First-principles data

Calculations on ScPSe3 (R-3, #148) with r2SCAN+rVV10 yield an absorptive part of the interband relative permittivity at 3 eV of 5.8 and an absorptive part of the interband relative permittivity at 5 eV of 8.7.

Calculations on LaIrGeN (P4/nmm, #129) with r2SCAN yield an absorptive part of the interband relative permittivity at 0.5 eV of 0.22, an absorptive part of the interband relative permittivity at 0.75 eV of 0.26, an absorptive part of the interband relative permittivity at 1 eV of 0.21, an absorptive part of the interband relative permittivity at 1.25 eV of 0.97, an absorptive part of the interband relative permittivity at 1.5 eV of 5.4 and an absorptive part of the interband relative permittivity at 2 eV of 5.8.

With r2SCAN, we obtain for La2ScPd3Al4 (P-4m2, #115) an absorptive part of the interband relative permittivity at 3 eV of 7.7 and an absorptive part of the interband relative permittivity at 5 eV of 5.9.

With r2SCAN, we obtain for Mg7Ag (I4/mmm, #139) an absorptive part of the interband relative permittivity at 0.5 eV of 50, an absorptive part of the interband relative permittivity at 0.75 eV of 72, an absorptive part of the interband relative permittivity at 1 eV of 62, an absorptive part of the interband relative permittivity at 1.25 eV of 31, an absorptive part of the interband relative permittivity at 1.5 eV of 19 and an absorptive part of the interband relative permittivity at 2 eV of 8.0.

With r2SCAN, we obtain for Hf2NbIr (P4/mmm, #123) an absorptive part of the interband relative permittivity at 3 eV of 14 and an absorptive part of the interband relative permittivity at 5 eV of 14.

With r2SCAN+rVV10, we obtain for Y3In3TiSe8 (R-3m, #166) an absorptive part of the interband relative permittivity at 3 eV of 6.2 and an absorptive part of the interband relative permittivity at 5 eV of 12.

Calculations on Zr2Pd2Al (C2/c) with r2SCAN yield an absorptive part of the interband relative permittivity at 0.5 eV of 82, an absorptive part of the interband relative permittivity at 0.75 eV of 65, an absorptive part of the interband relative permittivity at 1 eV of 49, an absorptive part of the interband relative permittivity at 1.25 eV of 36, an absorptive part of the interband relative permittivity at 1.5 eV of 28 and an absorptive part of the interband relative permittivity at 2 eV of 16.

Calculations on BaRh (Pnma, #62) with r2SCAN yield an absorptive part of the interband relative permittivity at 3 eV of 13 and an absorptive part of the interband relative permittivity at 5 eV of 4.3.

Calculations on Sc2MgAg6 (C2/m, #12) with r2SCAN yield an absorptive part of the interband relative permittivity at 3 eV of 11 and an absorptive part of the interband relative permittivity at 5 eV of 5.3.

Calculations on VMnFeIr (F-43m, #216) with r2SCAN yield an absorptive part of the interband relative permittivity at 0.5 eV of 68, an absorptive part of the interband relative permittivity at 0.75 eV of 66, an absorptive part of the interband relative permittivity at 1 eV of 60, an absorptive part of the interband relative permittivity at 1.25 eV of 65, an absorptive part of the interband relative permittivity at 1.5 eV of 44 and an absorptive part of the interband relative permittivity at 2 eV of 37.

With r2SCAN, we obtain for SmZn12 (I4/mmm) an absorptive part of the interband relative permittivity at 3 eV of 20 and an absorptive part of the interband relative permittivity at 5 eV of 4.9.

With r2SCAN, we obtain for La3Pd4P4 (Immm, #71) an absorptive part of the interband relative permittivity at 0.5 eV of 29, an absorptive part of the interband relative permittivity at 0.75 eV of 28, an absorptive part of the interband relative permittivity at 1 eV of 25, an absorptive part of the interband relative permittivity at 1.25 eV of 19, an absorptive part of the interband relative permittivity at 1.5 eV of 13 and an absorptive part of the interband relative permittivity at 2 eV of 14.